Computed values

| Formula | Symmetry | Method | Result |
|---|---|---|---|
| Y6Sb3As2Se | C2/m, no. 12 | r²SCAN+rVV10 | occupation n_4d per Y atom 2.0; occupation n_5s per Sb atom 1.5; Sb 5s-band center vs. EF (occupied states) -9.54 eV; occupation n_5p per Sb atom 3.9; Sb 5p-band center vs. EF (occupied states) -2.61 eV; occupation n_4s per As atom 1.5 |
| La8In | C2/m | r2SCAN | occupation n_5p per In atom 2.1; In 5p-band center vs. EF (occupied states) -1.33 eV |
| GaSeF | Pnnm, no. 58 | r²SCAN+rVV10 | occupation n_4s per Ga atom 0.9; barycentre of the filled part of the Ga 4s band referenced to the valence band edge Ev -5.93 eV; occupation n_4p per Ga atom 1.2; barycentre of the filled part of the Ga 4p band referenced to the valence band edge Ev -3.31 eV; occupation n_4p per Se atom 4.2; barycentre of the filled part of the Se 4p band referenced to the valence band edge Ev -1.87 eV |
| CaSc | P4/nmm, no. 129 | r2SCAN | occupation n_3d per Sc atom 1.9; Sc 3d-band center vs. EF (occupied states) -0.69 eV |
| C15H11NO2S | P-1 | r²SCAN+rVV10 | occupation n_2p per C atom 2.8; barycentre of the filled part of the C 2p band referenced to the valence band edge Ev -4.60 eV; occupation n_1s per H atom 0.7; barycentre of the filled part of the H 1s band referenced to the valence band edge Ev -5.28 eV; occupation n_2p per O atom 4.6; barycentre of the filled part of the O 2p band referenced to the valence band edge Ev -3.47 eV |
| VMo2Al | P42/mmc | r2SCAN | occupation n_3d per V atom 3.9; V 3d-band center vs. EF (occupied states) -1.33 eV; occupation n_4d per Mo atom 5.3; Mo 4d-band center vs. EF (occupied states) -2.30 eV; occupation n_3p per Al atom 2.3; Al 3p-band center vs. EF (occupied states) -2.76 eV |
| SrAtF | P4/nmm, no. 129 | r²SCAN+rVV10 | occupation n_6p per At atom 5.7; barycentre of the filled part of the At 6p band referenced to the valence band edge Ev -1.10 eV; occupation n_2p per F atom 5.8; barycentre of the filled part of the F 2p band referenced to the valence band edge Ev -4.84 eV |
| BaMgGe2 | Pnma, no. 62 | r2SCAN | occupation n_5p per Ba atom 6.0; Ba 5p-band center vs. EF (occupied states) -14.00 eV; occupation n_4s per Ge atom 1.6; Ge 4s-band center vs. EF (occupied states) -8.78 eV; occupation n_4p per Ge atom 3.6; Ge 4p-band center vs. EF (occupied states) -2.84 eV |
| Na3HPo | Pm-3m, no. 221 | r2SCAN | occupation n_1s per H atom 1.6; barycentre of the filled part of the H 1s band referenced to the valence band edge Ev -2.26 eV; occupation n_6p per Po atom 5.3; barycentre of the filled part of the Po 6p band referenced to the valence band edge Ev -0.96 eV |
| Rb2SeBr2Cl4 | I4/mmm, no. 139 | r²SCAN+rVV10 | occupation n_4p per Rb atom 6.0; barycentre of the filled part of the Rb 4p band referenced to the valence band edge Ev -9.14 eV; occupation n_4p per Se atom 3.1; occupation n_4p per Br atom 5.4; barycentre of the filled part of the Br 4p band referenced to the valence band edge Ev -1.32 eV; occupation n_3p per Cl atom 5.4 |
| RhSiTe | P21/c, no. 14 | r2SCAN | occupation n_4d per Rh atom 8.4; barycentre of the filled part of the Rh 4d band referenced to the valence band edge Ev -2.98 eV; occupation n_3p per Si atom 2.5; barycentre of the filled part of the Si 3p band referenced to the valence band edge Ev -3.28 eV; occupation n_5s per Te atom 1.8; barycentre of the filled part of the Te 5s band referenced to the valence band edge Ev -11.65 eV |
| Fr2GeP2 | Ibam | r²SCAN+rVV10 | occupation n_4s per Ge atom 1.3; barycentre of the filled part of the Ge 4s band referenced to the valence band edge Ev -9.34 eV; occupation n_4p per Ge atom 2.5; occupation n_3p per P atom 4.1; barycentre of the filled part of the P 3p band referenced to the valence band edge Ev -1.93 eV |
| Ba4SrIn5Sn | P-6m2 | r2SCAN | occupation n_5s per Sn atom 1.7; Sn 5s-band center vs. EF (occupied states) -6.34 eV; occupation n_5p per Sn atom 4.2; Sn 5p-band center vs. EF (occupied states) -0.93 eV |
| TlTa(PO4)2 | C2/m, no. 12 | r2SCAN | occupation n_6s per Tl atom 2.0; barycentre of the filled part of the Tl 6s band referenced to the valence band edge Ev -1.76 eV; occupation n_6p per Tl atom 0.4; barycentre of the filled part of the Tl 6p band referenced to the valence band edge Ev -2.58 eV; occupation n_5d per Ta atom 2.3; barycentre of the filled part of the Ta 5d band referenced to the valence band edge Ev -5.12 eV |
| NH4TcO4 | I41/a | r²SCAN+rVV10 | occupation n_2p per O atom 4.7; barycentre of the filled part of the O 2p band referenced to the valence band edge Ev -1.56 eV |
| TlPrMo2O8 | Pbcn, no. 60 | r2SCAN | occupation n_6s per Tl atom 1.9; barycentre of the filled part of the Tl 6s band referenced to the valence band edge Ev -1.91 eV; occupation n_6p per Tl atom 0.4; barycentre of the filled part of the Tl 6p band referenced to the valence band edge Ev -2.75 eV; occupation n_5d per Pr atom 1.1; barycentre of the filled part of the Pr 5d band referenced to the valence band edge Ev -3.08 eV |